First-principles data

Within r2SCAN+rVV10, I4/mcm BaTe2(112) on I-42d CuInSe2(110) is found to have a work of interfacial separation of 0.602 J/m^2, a closest atomic contact across the interface of 2.57 Å and a potential step due to the interface dipole of -1.20 eV. La2CuN2 [I4/mmm, no. 139] was studied in r²SCAN, where its G equals 60 GPa and its modulus of elasticity equals 153 GPa. CoPd2Al3 [P4/mmm, no. 123] was studied in HSE (remark: doubtful: it includes the strain energy of another functional's geometry), where its enthalpy of formation equals -0.87 eV atom⁻¹. Within GGA-PBEsol, FeC4N6 [P42/mnm, no. 136] (remark: doubtful) is found to have an εs of 5.4. Within r2SCAN+rVV10, C12H12N8NiO [P-1, no. 2] is found to have an effective electron mass at 6° to the [110] direction of 12 mₑ. Within r²SCAN, MoFePt6 [P4/mmm, no. 123] is found to have a Bader partial charge averaged over Mo sites of 1.27 e, a Bader partial charge averaged over Fe sites of 0.99 e and a Bader partial charge averaged over Pt sites of -0.38 e. MgIr3 [Imm2, no. 44] (-1.5% (001) biaxial strain) was studied in PET-OMat-S (machine-learned potential), where its lowest optical-branch frequency at the BZ center (negative for an imaginary mode) equals 118.2 cm⁻¹. Within r²SCAN, Nb7B2 [Pmmn, no. 59] is found to have a V/N of 15.1 A^3/atom. Within r2SCAN0, NaCl-type lanthanum phosphide is found to have an enthalpy of formation of -1.97 eV atom⁻¹. Experiment gives it a formation enthalpy of -72.2 kcal/mol, or -1.57 eV/atom (NaCl type). Within r2SCAN+SOC, free holes in covellite copper(II) sulfide (remark: The undoped crystal's own electrons and holes change the coefficient by 10 μV/K or more up to 10²¹ per cm³ at 300 K, up to 10²¹ at 600 K and up to 10²¹ at 900 K, and the second set's often at heavier doping and lower temperature too. Those values hang on the overlap, and on giving electrons and holes the same relaxation time. r2SCAN can close a real gap. HSE06 gives these bands no gap) is found to have a peak thermoelectric power factor per relaxation time at 300 K of 1.5 ×10¹⁰ W/(m K² s), a peak thermoelectric power factor per relaxation time at 600 K of 6.1 ×10¹⁰ W/(m K² s) and a peak thermoelectric power factor per relaxation time at 900 K of 14 ×10¹⁰ W/(m K² s). Within r2SCAN+rVV10, NaCl-type ytterbium monoselenide is found to have a reflectance trough wavelength of 510 nm and a reflectance at the dip of 15 %. C10H8O6Zn [C2/c, no. 15] was studied in r2SCAN and r2SCAN+rVV10, where its εs equals 4.1. NiSe2 [P-3m1] (+1.2% biaxial strain in the (0001) plane) was studied in HSE06+D3(BJ), where its average DOS within approximately ±0.2 eV of the Fermi level equals 0.347 states/eV per atom, its mean magnitude of the group velocity on the Fermi surface equals 5.666 10⁵ m/s, its E(ε) − E(0) equals 3.132 meV per atom and its average in-plane stress (σxx + σyy)/2 (tensile > 0) equals 2.525 GPa. the Sc4PtIn3 (110) surface [P4/mmm, no. 123] (9.1 Å thin film) was studied in MACE-MPA-0 (machine-learned potential), where its surface energy equals 0.98 J/m^2. Within r2SCAN+D3(BJ), NaLaHfO4 [P4/nmm] is found to have an enthalpy of formation of -3.34 eV atom⁻¹. Within r2SCAN+rVV10, Rb2LiInP2 [Ibam] is found to have a ΔE_hull of 0.0 meV per atom, a cohesive energy Ec of 2.80 eV atom⁻¹ and a mass density of 3.69 g cm⁻³.